Calculated properties

Q: What does r²SCAN+rVV10 shifted to the HSE06 gap give for triclinic C13H13FN2OS (space group P-1, triclinic)?
A: The direct absorption onset at α = 1 μm⁻¹ is 3.58 eV, the calculated excess of the optical onset over the energy gap is 0.05 eV, the direct absorption onset at α = 10 μm⁻¹ is 3.59 eV, the direct-transition absorption coefficient α(589 nm) is 0.00 per μm and the η_max of an ideal 0.5 μm thick solar cell (direct transitions only) is 0.9 %.

Task: estimate the r²SCAN+rVV10 shifted to the HSE06 gap result for triclinic C20H15NO (space group P-1, triclinic).
Answer: direct absorption onset at α = 1 μm⁻¹ 2.82 eV, calculated excess of the optical onset over the energy gap 0.00 eV, direct absorption onset at α = 10 μm⁻¹ 2.88 eV, direct-transition absorption coefficient α(589 nm) 0.00 per μm and η_max of an ideal 0.5 μm thick solar cell (direct transitions only) 6.5 %

Q: What does r²SCAN shifted to the HSE06 gap give for orthorhombic Cu1 F8 Na2 Pd1 (space group Cmmm, orthorhombic)?
A: The direct absorption onset at α = 1 μm⁻¹ is 3.75 eV, the calculated excess of the optical onset over the energy gap is 0.09 eV, the direct absorption onset at α = 10 μm⁻¹ is 3.75 eV, the direct-transition absorption coefficient α(589 nm) is 0.00 per μm and the η_max of an ideal 0.5 μm thick solar cell (direct transitions only) is 0.4 %.

Q: What does r²SCAN+rVV10 shifted to the HSE06 gap give for triclinic C16H20Gd2O20S2 (space group P-1, triclinic)?
A: The direct absorption onset at α = 1 μm⁻¹ is 4.78 eV, the calculated excess of the optical onset over the energy gap is 0.03 eV, the direct absorption onset at α = 10 μm⁻¹ is 5.09 eV, the direct-transition absorption coefficient α(589 nm) is 0.00 per μm and the η_max of an ideal 0.5 μm thick solar cell (direct transitions only) is 0.0 %.

Q: What does r²SCAN shifted to the HSE06 gap give for K4Be3O5 (space group C2/c)?
A: The direct absorption onset at α = 1 μm⁻¹ is 5.10 eV, the calculated excess of the optical onset over the energy gap is 0.23 eV, the direct absorption onset at α = 10 μm⁻¹ is 6.71 eV, the direct-transition absorption coefficient α(589 nm) is 0.00 per μm and the η_max of an ideal 0.5 μm thick solar cell (direct transitions only) is 0.0 %.

Task: estimate the r²SCAN+U shifted to the HSE06 gap result for RbYbCoO3 (space group Cmcm).
Answer: direct absorption onset at α = 1 μm⁻¹ 3.64 eV, calculated excess of the optical onset over the energy gap 0.07 eV, direct absorption onset at α = 10 μm⁻¹ 3.90 eV, direct-transition absorption coefficient α(589 nm) 0.00 per μm and η_max of an ideal 0.5 μm thick solar cell (direct transitions only) 0.7 %

Task: estimate the r²SCAN+rVV10 shifted to the HSE06 gap result for C13H9ClN2O4 (space group P-1).
Answer: direct absorption onset at α = 1 μm⁻¹ 3.24 eV, calculated excess of the optical onset over the energy gap 0.03 eV, direct absorption onset at α = 10 μm⁻¹ 4.65 eV, direct-transition absorption coefficient α(589 nm) 0.00 per μm and η_max of an ideal 0.5 μm thick solar cell (direct transitions only) 1.8 %

Q: What does r²SCAN+rVV10 shifted to the HSE06 gap give for trigonal Cl6 K1 Mg1 Sc1 (space group P-31c, trigonal)?
A: The direct absorption onset at α = 1 μm⁻¹ is 5.80 eV, the calculated excess of the optical onset over the energy gap is 0.04 eV, the direct absorption onset at α = 10 μm⁻¹ is 5.83 eV, the direct-transition absorption coefficient α(589 nm) is 0.00 per μm and the η_max of an ideal 0.5 μm thick solar cell (direct transitions only) is 0.0 %.

Task: estimate the r²SCAN shifted to the HSE06 gap result for trigonal F6 Li2 Pu1 (space group P-31m, trigonal).
Answer: direct absorption onset at α = 1 μm⁻¹ 3.88 eV, calculated excess of the optical onset over the energy gap 0.07 eV, direct absorption onset at α = 10 μm⁻¹ 7.03 eV, direct-transition absorption coefficient α(589 nm) 0.00 per μm and η_max of an ideal 0.5 μm thick solar cell (direct transitions only) 0.1 %

Q: What does r²SCAN+U shifted to the HSE06 gap give for tetragonal Ag1 F4 Mn1 (space group I41md, tetragonal)?
A: The direct absorption onset at α = 1 μm⁻¹ is 2.77 eV, the calculated excess of the optical onset over the energy gap is 0.08 eV, the direct absorption onset at α = 10 μm⁻¹ is 2.84 eV, the direct-transition absorption coefficient α(589 nm) is 0.00 per μm and the η_max of an ideal 0.5 μm thick solar cell (direct transitions only) is 7.3 %.

Q: What does r²SCAN+rVV10 shifted to the HSE06 gap give for monoclinic Al1 Cl5 Pb1 (space group C2/c, monoclinic)?
A: The direct absorption onset at α = 1 μm⁻¹ is 4.07 eV, the calculated excess of the optical onset over the energy gap is 0.01 eV, the direct absorption onset at α = 10 μm⁻¹ is 4.18 eV, the direct-transition absorption coefficient α(589 nm) is 0.00 per μm and the η_max of an ideal 0.5 μm thick solar cell (direct transitions only) is 0.0 %.

Task: estimate the r²SCAN+rVV10 shifted to the HSE06 gap result for monoclinic C8H15Cl3N2O4 (space group P21, monoclinic).
Answer: direct absorption onset at α = 1 μm⁻¹ 5.94 eV, calculated excess of the optical onset over the energy gap 0.05 eV, direct absorption onset at α = 10 μm⁻¹ 6.47 eV, direct-transition absorption coefficient α(589 nm) 0.00 per μm and η_max of an ideal 0.5 μm thick solar cell (direct transitions only) 0.0 %

Task: estimate the r²SCAN shifted to the HSE06 gap + SOC result for trigonal Bi1 In1 O6 Te1 (space group P-31c, trigonal).
Answer: direct absorption onset at α = 1 μm⁻¹ 3.32 eV, calculated excess of the optical onset over the energy gap 0.34 eV, direct absorption onset at α = 10 μm⁻¹ 3.63 eV, direct-transition absorption coefficient α(589 nm) 0.00 per μm and η_max of an ideal 0.5 μm thick solar cell (direct transitions only) 1.9 %

Q: What does r²SCAN shifted to the HSE06 gap give for monoclinic Am1 Be1 F6 K1 (space group P21/m, monoclinic)?
A: The direct absorption onset at α = 1 μm⁻¹ is 7.13 eV, the calculated excess of the optical onset over the energy gap is 3.30 eV, the direct absorption onset at α = 10 μm⁻¹ is 7.66 eV, the direct-transition absorption coefficient α(589 nm) is 0.00 per μm and the η_max of an ideal 0.5 μm thick solar cell (direct transitions only) is 0.0 %.

Q: What does r²SCAN+rVV10 shifted to the HSE06 gap give for monoclinic Cl1 H3 O5 (space group P21/c, monoclinic)?
A: The direct absorption onset at α = 1 μm⁻¹ is 8.91 eV, the calculated excess of the optical onset over the energy gap is 0.96 eV, the direct absorption onset at α = 10 μm⁻¹ is 9.40 eV, the direct-transition absorption coefficient α(589 nm) is 0.00 per μm and the η_max of an ideal 0.5 μm thick solar cell (direct transitions only) is 0.0 %.

Task: estimate the r²SCAN shifted to the HSE06 gap result for orthorhombic ytterbium oxyhydroxide (YbO(OH)) (space group Pnma, orthorhombic).
Answer: direct absorption onset at α = 1 μm⁻¹ 5.37 eV, calculated excess of the optical onset over the energy gap 0.31 eV, direct absorption onset at α = 10 μm⁻¹ 5.59 eV, direct-transition absorption coefficient α(589 nm) 0.00 per μm and η_max of an ideal 0.5 μm thick solar cell (direct transitions only) 0.0 %

Q: What does r²SCAN shifted to the HSE06 gap give for tetragonal At3 Na7 O2 (space group I4/mmm, tetragonal)?
A: The direct absorption onset at α = 1 μm⁻¹ is 2.87 eV, the calculated excess of the optical onset over the energy gap is 0.05 eV, the direct absorption onset at α = 10 μm⁻¹ is 4.53 eV, the direct-transition absorption coefficient α(589 nm) is 0.00 per μm and the η_max of an ideal 0.5 μm thick solar cell (direct transitions only) is 6.0 %.

Q: What does r²SCAN shifted to the HSE06 gap give for orthorhombic F6 Pu1 Rb1 Zn1 (space group Imma, orthorhombic)?
A: The direct absorption onset at α = 1 μm⁻¹ is 3.95 eV, the calculated excess of the optical onset over the energy gap is 0.01 eV, the direct-transition absorption coefficient α(589 nm) is 0.00 per μm and the η_max of an ideal 0.5 μm thick solar cell (direct transitions only) is 0.0 %.

Q: What does r²SCAN+rVV10 shifted to the HSE06 gap give for C24H21F2NO3 (space group P1)?
A: The direct absorption onset at α = 1 μm⁻¹ is 4.51 eV, the calculated excess of the optical onset over the energy gap is 0.01 eV, the direct absorption onset at α = 10 μm⁻¹ is 4.82 eV, the direct-transition absorption coefficient α(589 nm) is 0.00 per μm and the η_max of an ideal 0.5 μm thick solar cell (direct transitions only) is 0.0 %.

Q: What does r²SCAN+rVV10 shifted to the HSE06 gap give for orthorhombic Bi1 K9 P4 S16 (space group P21212, orthorhombic)?
A: The direct absorption onset at α = 1 μm⁻¹ is 2.95 eV, the calculated excess of the optical onset over the energy gap is 0.06 eV, the direct absorption onset at α = 10 μm⁻¹ is 3.60 eV, the direct-transition absorption coefficient α(589 nm) is 0.00 per μm and the η_max of an ideal 0.5 μm thick solar cell (direct transitions only) is 4.7 %.

Q: What does r²SCAN+rVV10 shifted to the HSE06 gap give for monoclinic C7H5CdN3S2 (space group P21/c, monoclinic)?
A: The direct absorption onset at α = 1 μm⁻¹ is 4.50 eV, the calculated excess of the optical onset over the energy gap is 0.18 eV, the direct absorption onset at α = 10 μm⁻¹ is 5.07 eV, the direct-transition absorption coefficient α(589 nm) is 0.00 per μm and the η_max of an ideal 0.5 μm thick solar cell (direct transitions only) is 0.0 %.

Q: What does r²SCAN shifted to the HSE06 gap give for tetragonal Ge2 In1 Nb1 O8 (space group I-4m2, tetragonal)?
A: The direct absorption onset at α = 1 μm⁻¹ is 4.72 eV, the calculated excess of the optical onset over the energy gap is 0.03 eV, the direct absorption onset at α = 10 μm⁻¹ is 5.08 eV, the direct-transition absorption coefficient α(589 nm) is 0.00 per μm and the η_max of an ideal 0.5 μm thick solar cell (direct transitions only) is 0.0 %.

Q: What does r²SCAN+rVV10 shifted to the HSE06 gap give for monoclinic Cs1 Ge1 O1 Rb1 S2 (space group C2/m, monoclinic)?
A: The direct absorption onset at α = 1 μm⁻¹ is 4.32 eV, the calculated excess of the optical onset over the energy gap is 0.24 eV, the direct absorption onset at α = 10 μm⁻¹ is 4.99 eV, the direct-transition absorption coefficient α(589 nm) is 0.00 per μm and the η_max of an ideal 0.5 μm thick solar cell (direct transitions only) is 0.0 %.

Q: What does r²SCAN+rVV10 shifted to the HSE06 gap give for RbYCl4 (space group C2/c)?
A: The direct absorption onset at α = 1 μm⁻¹ is 6.16 eV, the calculated excess of the optical onset over the energy gap is 0.23 eV, the direct absorption onset at α = 10 μm⁻¹ is 6.53 eV, the direct-transition absorption coefficient α(589 nm) is 0.00 per μm and the η_max of an ideal 0.5 μm thick solar cell (direct transitions only) is 0.0 %.

Q: What does r²SCAN shifted to the HSE06 gap give for rutile-type silicon dioxide?
A: The direct absorption onset at α = 1 μm⁻¹ is 8.55 eV, the calculated excess of the optical onset over the energy gap is 0.89 eV, the direct absorption onset at α = 10 μm⁻¹ is 9.95 eV, the direct-transition absorption coefficient α(589 nm) is 0.00 per μm and the η_max of an ideal 0.5 μm thick solar cell (direct transitions only) is 0.0 %.

Q: What does r²SCAN shifted to the HSE06 gap give for trigonal Cs1 H6 Na1 Ni1 (space group P312, trigonal)?
A: The direct absorption onset at α = 1 μm⁻¹ is 5.14 eV, the calculated excess of the optical onset over the energy gap is 0.43 eV, the direct absorption onset at α = 10 μm⁻¹ is 5.45 eV, the direct-transition absorption coefficient α(589 nm) is 0.00 per μm and the η_max of an ideal 0.5 μm thick solar cell (direct transitions only) is 0.0 %.

Task: estimate the r²SCAN shifted to the HSE06 gap result for monoclinic Ba2 Ca1 N6 Re2 (space group C2/m, monoclinic).
Answer: direct absorption onset at α = 1 μm⁻¹ 3.11 eV, calculated excess of the optical onset over the energy gap 0.26 eV, direct absorption onset at α = 10 μm⁻¹ 3.75 eV, direct-transition absorption coefficient α(589 nm) 0.00 per μm and η_max of an ideal 0.5 μm thick solar cell (direct transitions only) 3.1 %

Task: estimate the r²SCAN+rVV10 shifted to the HSE06 gap result for orthorhombic Ag1 Cs1 S2 Zn1 (space group Cmme, orthorhombic).
Answer: direct absorption onset at α = 1 μm⁻¹ 3.46 eV, calculated excess of the optical onset over the energy gap 0.20 eV, direct absorption onset at α = 10 μm⁻¹ 4.03 eV, direct-transition absorption coefficient α(589 nm) 0.00 per μm and η_max of an ideal 0.5 μm thick solar cell (direct transitions only) 1.7 %

Task: estimate the r²SCAN shifted to the HSE06 gap result for NpO(AsO4) (space group C2/c).
Answer: direct absorption onset at α = 1 μm⁻¹ 3.42 eV, calculated excess of the optical onset over the energy gap 0.12 eV, direct absorption onset at α = 10 μm⁻¹ 4.95 eV, direct-transition absorption coefficient α(589 nm) 0.00 per μm and η_max of an ideal 0.5 μm thick solar cell (direct transitions only) 1.4 %

Q: What does r²SCAN+U shifted to the HSE06 gap give for monoclinic As1 Co1 O6 Zn2 (space group C2/c, monoclinic)?
A: The direct absorption onset at α = 1 μm⁻¹ is 4.52 eV, the calculated excess of the optical onset over the energy gap is 0.27 eV, the direct absorption onset at α = 10 μm⁻¹ is 4.63 eV, the direct-transition absorption coefficient α(589 nm) is 0.00 per μm and the η_max of an ideal 0.5 μm thick solar cell (direct transitions only) is 0.0 %.

Q: What does r²SCAN+rVV10 shifted to the HSE06 gap give for Cs2(HTe)(SeH) (space group Pm)?
A: The direct absorption onset at α = 1 μm⁻¹ is 3.52 eV, the calculated excess of the optical onset over the energy gap is 0.10 eV, the direct absorption onset at α = 10 μm⁻¹ is 4.02 eV, the direct-transition absorption coefficient α(589 nm) is 0.00 per μm and the η_max of an ideal 0.5 μm thick solar cell (direct transitions only) is 1.2 %.

Task: estimate the r²SCAN shifted to the HSE06 gap + SOC result for orthorhombic barium iodide (space group Pnma, orthorhombic).
Answer: direct absorption onset at α = 1 μm⁻¹ 4.52 eV, calculated excess of the optical onset over the energy gap 0.65 eV, direct absorption onset at α = 10 μm⁻¹ 5.00 eV, direct-transition absorption coefficient α(589 nm) 0.00 per μm and η_max of an ideal 0.5 μm thick solar cell (direct transitions only) 0.0 %